DFT results

Compound; Symmetry; Functional; Remark; Result
Bi4 O4 Se3; Amm2, No. 38; r2SCAN + SOC; The undoped crystal's own electrons and holes change the coefficient by 10 μV/K or more up to 10¹⁹ per cm³ at 600 K and up to 10¹⁹ at 900 K, and the second set's often at heavier doping and lower temperature too. Those values hang on the gap, and on giving electrons and holes the same relaxation time. r2SCAN usually makes a gap too narrow. HSE06 gives these bands a gap of 0.71 eV; "intrinsic S at T = 600 K (DOS scattering model) 99 μV/K; intrinsic S at T = 900 K (DOS scattering model) 95 μV/K"
As1 Ba1 Se2; C2, No. 5; r2SCAN + SOC; -; intrinsic S at T = 900 K (DOS scattering model) -756 μV/K
1T-TiS2; P-3m1; r2SCAN + SOC; The undoped crystal's own electrons and holes change the coefficient by 10 μV/K or more up to 10¹⁹ per cm³ at 300 K, up to 10²⁰ at 600 K and up to 10²⁰ at 900 K, and the second set's often at heavier doping and lower temperature too. Those values hang on the gap, and on giving electrons and holes the same relaxation time. r2SCAN usually makes a gap too narrow. HSE06 gives these bands a gap of 0.57 eV; "intrinsic S at T = 300 K (DOS scattering model) 196 μV/K; intrinsic S at T = 600 K (DOS scattering model) 115 μV/K; intrinsic S at T = 900 K (DOS scattering model) 98 μV/K"
NaCl-type lanthanum monobismuthide; -; r2SCAN + SOC; The undoped crystal's own electrons and holes change the coefficient by 10 μV/K or more up to 10²⁰ per cm³ at 300 K, up to 10²⁰ at 600 K and up to 10²¹ at 900 K, and the second set's often at heavier doping and lower temperature too. Those values, of which some even have their sign reversed, hang on the overlap, and on giving electrons and holes the same relaxation time. r2SCAN can close a real gap. HSE06 gives these bands no gap; "intrinsic S at T = 300 K (DOS scattering model) 0 μV/K; intrinsic S at T = 600 K (DOS scattering model) 0 μV/K; intrinsic S at T = 900 K (DOS scattering model) 0 μV/K"
Sb₂Se₃ (antimony(III) selenide); R-3c, No. 167; r2SCAN + SOC; The undoped crystal's own electrons and holes change the coefficient by 10 μV/K or more up to 10¹⁸ per cm³ at 300 K, up to 10¹⁹ at 600 K and up to 10²⁰ at 900 K, and the second set's often at heavier doping and lower temperature too. Those values, of which some even have their sign reversed, hang on the gap, and on giving electrons and holes the same relaxation time. r2SCAN usually makes a gap too narrow. HSE06 gives these bands a gap of 0.30 eV; "intrinsic S at T = 300 K (DOS scattering model) 159 μV/K; intrinsic S at T = 600 K (DOS scattering model) 118 μV/K; intrinsic S at T = 900 K (DOS scattering model) 96 μV/K"
NbBr4; C2/m; r2SCAN + SOC; "The undoped crystal's own electrons and holes change the coefficient by 10 μV/K or more up to 10¹⁸ per cm³ at 600 K and up to 10¹⁹ at 900 K, and the second set's often at heavier doping and lower temperature too. Those values, of which some even have their sign reversed, hang on the gap, and on giving electrons and holes the same relaxation time. r2SCAN usually makes a gap too narrow. HSE06 gives these bands a gap of 1.75 eV; The holes are so heavy that they may hop rather than move in bands, which the calculation assumes"; "intrinsic S at T = 600 K (DOS scattering model) -871 μV/K; intrinsic S at T = 900 K (DOS scattering model) -581 μV/K"
Cd3 Hg1 Te4; I-42m, No. 121; r2SCAN + SOC; The undoped crystal's own electrons and holes change the coefficient by 10 μV/K or more up to 10¹⁸ per cm³ at 600 K and up to 10¹⁹ at 900 K, and the second set's often at heavier doping and lower temperature too. Those values hang on the gap, and on giving electrons and holes the same relaxation time. r2SCAN usually makes a gap too narrow. HSE06 gives these bands a gap of 0.87 eV; "intrinsic S at T = 300 K (DOS scattering model) -847 μV/K; intrinsic S at T = 600 K (DOS scattering model) -413 μV/K; intrinsic S at T = 900 K (DOS scattering model) -270 μV/K"
Ag1 Ba1 In1 Se3; P2₁/m, No. 11; HSE06 + SOC; -; intrinsic S at T = 900 K (DOS scattering model) -724 μV/K
Ba1 P3 Pt2; P2₁/c, No. 14; r2SCAN + SOC; The undoped crystal's own electrons and holes change the coefficient by 10 μV/K or more up to 10¹⁸ per cm³ at 300 K, up to 10²⁰ at 600 K and up to 10²⁰ at 900 K, and the second set's often at heavier doping and lower temperature too. Those values hang on the gap, and on giving electrons and holes the same relaxation time. r2SCAN usually makes a gap too narrow. HSE06 gives these bands a gap of 0.46 eV; "intrinsic S at T = 300 K (DOS scattering model) 254 μV/K; intrinsic S at T = 600 K (DOS scattering model) 115 μV/K; intrinsic S at T = 900 K (DOS scattering model) 41 μV/K"
Ba1 P8; P-1, No. 2; r2SCAN + SOC; The undoped crystal's own electrons and holes change the coefficient by 10 μV/K or more up to 10¹⁸ per cm³ at 900 K, and the second set's often at heavier doping and lower temperature too. Those values hang on the gap, and on giving electrons and holes the same relaxation time. r2SCAN usually makes a gap too narrow. HSE06 gives these bands a gap of 1.44 eV; "intrinsic S at T = 600 K (DOS scattering model) -232 μV/K; intrinsic S at T = 900 K (DOS scattering model) -115 μV/K"
ZnP₄ (zinc tetraphosphide); P4₁2₁2, No. 92; HSE06 + SOC; -; intrinsic S at T = 900 K (DOS scattering model) -243 μV/K
Ca2 F6 Pd1; Cmce, No. 64; r2SCAN + SOC; "The undoped crystal's own electrons and holes change the coefficient by 10 μV/K or more up to 10¹⁸ per cm³ at 900 K, and the second set's often at heavier doping and lower temperature too. Those values hang on the gap, and on giving electrons and holes the same relaxation time. r2SCAN usually makes a gap too narrow. HSE06 gives these bands a gap of 3.76 eV; The holes are so heavy that they may hop rather than move in bands, which the calculation assumes"; intrinsic S at T = 900 K (DOS scattering model) -848 μV/K
Al1 P1 Si1 Sr2; P2₁/m, No. 11; HSE06 + SOC; -; "intrinsic S at T = 600 K (DOS scattering model) 505 μV/K; intrinsic S at T = 900 K (DOS scattering model) 337 μV/K"
chalcopyrite lithium gallium ditelluride; I-42d, No. 122; r2SCAN + SOC; -; intrinsic S at T = 900 K (DOS scattering model) 786 μV/K
Hg1 Mg1 Se2; Pmn2₁, No. 31; HSE06 + SOC; -; intrinsic S at T = 900 K (DOS scattering model) -720 μV/K
Au1 Cu2 S4 Sb1; I-42m, No. 121; r2SCAN + SOC; The undoped crystal's own electrons and holes change the coefficient by 10 μV/K or more up to 10²⁰ per cm³ at 300 K, up to 10²⁰ at 600 K and up to 10²¹ at 900 K, and the second set's often at heavier doping and lower temperature too. Those values hang on the overlap, and on giving electrons and holes the same relaxation time. r2SCAN can close a real gap. HSE06 gives these bands a gap of 0.34 eV; "intrinsic S at T = 300 K (DOS scattering model) -55 μV/K; intrinsic S at T = 600 K (DOS scattering model) -44 μV/K; intrinsic S at T = 900 K (DOS scattering model) -29 μV/K"
As1 O1 Se2 Y1; P4/nmm, No. 129; r2SCAN + SOC; The undoped crystal's own electrons and holes change the coefficient by 10 μV/K or more up to 10¹⁸ per cm³ at 300 K, up to 10¹⁹ at 600 K and up to 10²⁰ at 900 K, and the second set's often at heavier doping and lower temperature too. Those values, of which some even have their sign reversed, hang on the gap, and on giving electrons and holes the same relaxation time. r2SCAN usually makes a gap too narrow; intrinsic S at T = 300 K (DOS scattering model) 222 μV/K
Cu1 S4 Sc1 Ti1; Imma, No. 74; r2SCAN + SOC; The undoped crystal's own electrons and holes change the coefficient by 10 μV/K or more up to 10²⁰ per cm³ at 300 K, up to 10²⁰ at 600 K and up to 10²⁰ at 900 K, and the second set's often at heavier doping and lower temperature too. Those values hang on the overlap, and on giving electrons and holes the same relaxation time. r2SCAN can close a real gap. HSE06 gives these bands a gap of 0.34 eV; "intrinsic S at T = 300 K (DOS scattering model) 8 μV/K; intrinsic S at T = 600 K (DOS scattering model) 13 μV/K; intrinsic S at T = 900 K (DOS scattering model) 21 μV/K"
half-Heusler lithium zinc arsenide; F-43m, No. 216; r2SCAN + SOC; -; "intrinsic S at T = 600 K (DOS scattering model) -924 μV/K; intrinsic S at T = 900 K (DOS scattering model) -606 μV/K"
Ag1 Co1 S2; R-3m, No. 166; HSE06 + SOC; -; "intrinsic S at T = 600 K (DOS scattering model) 15 μV/K; intrinsic S at T = 900 K (DOS scattering model) -21 μV/K"
rhombohedral Bi2Te3; R-3m; r2SCAN + SOC; The undoped crystal's own electrons and holes change the coefficient by 10 μV/K or more up to 10¹⁹ per cm³ at 300 K, up to 10²⁰ at 600 K and up to 10²⁰ at 900 K, and the second set's often at heavier doping and lower temperature too. Those values hang on the gap, and on giving electrons and holes the same relaxation time. r2SCAN usually makes a gap too narrow. HSE06 gives these bands a gap of 0.09 eV; "intrinsic S at T = 300 K (DOS scattering model) -51 μV/K; intrinsic S at T = 600 K (DOS scattering model) -89 μV/K; intrinsic S at T = 900 K (DOS scattering model) -90 μV/K"
skutterudite IrP3; Im-3; HSE06 + SOC; -; "intrinsic S at T = 600 K (DOS scattering model) 613 μV/K; intrinsic S at T = 900 K (DOS scattering model) 396 μV/K"